Calculated properties

r²SCAN+rVV10 predicts that SrCuSn2Se4 (space group Cmcm) has an E$_{hull}$ of 70 meV per atom, an atomization energy per atom of 3.81 eV/atom, an electronic DOS g(E$_{F}$) of 0.29 per eV per atom, a bare Sommerfeld coefficient of 5.44 mJ/(mol K²), a volumetric mass density of 5.82 g cm⁻³ and a formation energy per atom including spin-orbit coupling of -0.831 eV/atom.

r²SCAN predicts that Zr$_{4}$FeN$_{2}$ (space group Cmcm) has an E$_{hull}$ of 46 meV per atom, an atomization energy per atom of 6.45 eV/atom, an electronic DOS g(E$_{F}$) of 0.42 per eV per atom, a bare Sommerfeld coefficient of 6.86 mJ/(mol K²) and a volumetric mass density of 7.03 g cm⁻³.

r²SCAN gives La2Ir3PtP4 (space group P-4m2) an E$_{hull}$ of 67 meV per atom, an atomization energy per atom of 5.97 eV/atom, an electronic DOS g(E$_{F}$) of 0.39 per eV per atom, a bare Sommerfeld coefficient of 9.3 mJ/(mol K²), a volumetric mass density of 11.27 g cm⁻³ and a formation energy per atom including spin-orbit coupling of -1.112 eV/atom.

r²SCAN gives Y$_{2}$Rh$_{4}$Ge$_{3}$Sb (space group P$\bar{4}$m2) an E$_{hull}$ of 85 meV per atom, an atomization energy per atom of 5.28 eV/atom, an electronic DOS g(E$_{F}$) of 0.40 per eV per atom, a bare Sommerfeld coefficient of 9.4 mJ/(mol K²), a volumetric mass density of 8.44 g cm⁻³ and a formation energy per atom including spin-orbit coupling of -0.859 eV/atom.

r²SCAN predicts that Ti$_{2}$CuGa (space group P4/mmm) has an E$_{hull}$ of 62 meV per atom, an atomization energy per atom of 4.34 eV/atom, an electronic DOS g(E$_{F}$) of 0.62 per eV per atom, a bare Sommerfeld coefficient of 5.84 mJ/(mol K²) and a volumetric mass density of 6.38 g cm⁻³.

r²SCAN gives PuCuPO (space group P4/nmm) an E$_{hull}$ of 0.0 meV per atom, an atomization energy per atom of 5.20 eV/atom, an electronic DOS g(E$_{F}$) of 0.60 per eV per atom, a bare Sommerfeld coefficient of 5.64 mJ/(mol K²), a volumetric mass density of 9.86 g cm⁻³ and a formation energy per atom including spin-orbit coupling of -1.867 eV/atom.

r²SCAN predicts that Ca$_{2}$La (space group C2/m) has an E$_{hull}$ of 26 meV per atom, an atomization energy per atom of 2.67 eV/atom, an electronic DOS g(E$_{F}$) of 0.83 per eV per atom, a bare Sommerfeld coefficient of 5.88 mJ/(mol K²) and a volumetric mass density of 2.93 g cm⁻³.

r²SCAN gives Y$_{3}$Sc$_{2}$Zn$_{3}$ (space group Immm) an E$_{hull}$ of 29 meV per atom, an atomization energy per atom of 3.39 eV/atom, an electronic DOS g(E$_{F}$) of 1.19 per eV per atom, a bare Sommerfeld coefficient of 22.40 mJ/(mol K²) and a volumetric mass density of 4.94 g cm⁻³.

r²SCAN predicts that Zr$_{2}$Ir$_{9}$Zn (space group P4/mmm) has an E$_{hull}$ of 61 meV per atom, an atomization energy per atom of 6.93 eV/atom, an electronic DOS g(E$_{F}$) of 0.83 per eV per atom, a bare Sommerfeld coefficient of 23.6 mJ/(mol K²), a volumetric mass density of 18.2 g cm⁻³ and a formation energy per atom including spin-orbit coupling of -0.510 eV/atom.

r²SCAN+U+rVV10 gives K$_{2}$CoBr$_{2}$Cl$_{4}$ (space group C2/m) an E$_{hull}$ of 144 meV per atom, an electronic DOS g(E$_{F}$) of 0.29 per eV per atom, a bare Sommerfeld coefficient of 6.12 mJ/(mol K²) and a volumetric mass density of 3.20 g cm⁻³.

r²SCAN+rVV10 gives NaOs$_{2}$O$_{2}$Br$_{6}$ (space group Immm) an E$_{hull}$ of 0.0 meV per atom, an atomization energy per atom of 3.76 eV/atom, an electronic DOS g(E$_{F}$) of 0.54 per eV per atom, a bare Sommerfeld coefficient of 14.0 mJ/(mol K²), a volumetric mass density of 6.05 g cm⁻³ and a formation energy per atom including spin-orbit coupling of -0.779 eV/atom.

r²SCAN predicts that Y$_{2}$HfAs$_{3}$ (space group I4/mmm) has an E$_{hull}$ of 51 meV per atom, an atomization energy per atom of 5.41 eV/atom, an electronic DOS g(E$_{F}$) of 0.26 per eV per atom, a bare Sommerfeld coefficient of 3.60 mJ/(mol K²), a volumetric mass density of 7.08 g cm⁻³ and a formation energy per atom including spin-orbit coupling of -1.543 eV/atom.

r²SCAN predicts that Ba3Pt8Zn (space group R3m) has an E$_{hull}$ of 86 meV per atom, an atomization energy per atom of 5.11 eV/atom, an electronic DOS g(E$_{F}$) of 0.35 per eV per atom, a bare Sommerfeld coefficient of 9.8 mJ/(mol K²), a volumetric mass density of 13.9 g cm⁻³ and a formation energy per atom including spin-orbit coupling of -0.644 eV/atom.

r²SCAN predicts that Ti$_{3}$MoN$_{4}$ (space group Pm$\bar{3}$m) has an E$_{hull}$ of 95 meV per atom, an atomization energy per atom of 6.35 eV/atom, an electronic DOS g(E$_{F}$) of 0.56 per eV per atom, a bare Sommerfeld coefficient of 10.48 mJ/(mol K²) and a volumetric mass density of 6.37 g cm⁻³.

r²SCAN gives Sc$_{3}$Pd$_{2}$PtGa$_{3}$ (space group P$\bar{6}$2m) an E$_{hull}$ of 27 meV per atom, an atomization energy per atom of 4.79 eV/atom, an electronic DOS g(E$_{F}$) of 0.77 per eV per atom, a bare Sommerfeld coefficient of 16.38 mJ/(mol K²), a volumetric mass density of 8.05 g cm⁻³ and a formation energy per atom including spin-orbit coupling of -0.954 eV/atom.

r²SCAN gives ScZrB$_{4}$ (space group Immm) an E$_{hull}$ of 2 meV per atom, an atomization energy per atom of 6.74 eV/atom, an electronic DOS g(E$_{F}$) of 0.19 per eV per atom, a bare Sommerfeld coefficient of 2.70 mJ/(mol K²) and a volumetric mass density of 4.88 g cm⁻³.